1. Pd₄CuSn (space group #12): r²SCAN states at the Fermi level 0.38 per eV per atom
2. Ag2RuO4 (space group C2/m): r²SCAN states at the Fermi level 0.25 per eV per atom
3. Chevrel phase LiMo₆Se₈ (space group #148): r²SCAN states at the Fermi level 0.64 per eV per atom
4. Sc₃As₂ (space group #62): r²SCAN states at the Fermi level 0.58 per eV per atom
5. SrTiRhP2 (space group I-4m2): r²SCAN states at the Fermi level 0.40 per eV per atom
6. Sr2Pt3AuIn4 (space group P-4m2): r²SCAN states at the Fermi level 0.44 per eV per atom
7. FeCoRh₄ (space group #123): r²SCAN states at the Fermi level 1.13 per eV per atom
8. Ca₃Ag₈Zn (space group #160): r²SCAN states at the Fermi level 0.45 per eV per atom
9. Ba₃Pt₄Zn₄ (space group #217): r²SCAN states at the Fermi level 0.29 per eV per atom
10. V₃SiN (space group #63): r²SCAN states at the Fermi level 0.54 per eV per atom
11. Ti₃Pd₄Sb₄ (space group #6): r²SCAN states at the Fermi level 0.27 per eV per atom
12. Cs₃Ag₂PuCl₉ (space group #164): r2SCAN+U states at the Fermi level 0.38 per eV per atom